DFT results

GGA-PBEsol gives Ti₆SnGeN₂ (C2/m) (2/2 SL) a density of states within about 0.4 eV of the Fermi level of 0.605 states/eV per atom, a shear modulus (Hill average) of 83.67 GPa, a Young's modulus (Hill average) of 214.4 GPa, a Poisson's ratio (Hill average) of 0.281, a longitudinal speed of sound in a polycrystal of 6.728 km/s and a transverse speed of sound in a polycrystal of 3.711 km/s. PET-OMat-S (machine-learned potential) gives Ti3CoBi (P21/m) a bulk modulus of 89 GPa.